Calculated properties

Within r2SCAN+U+rVV10, BaFe2I8 in C2/m is found to have a b-axis hole mass mh,b of 0.98 mₑ, a hole band mass in a direction inclined at 4° to [001] of 3.2 mₑ and an effective hole mass along a direction tilted 4° from the normal to the b–c plane of 5.8 mₑ.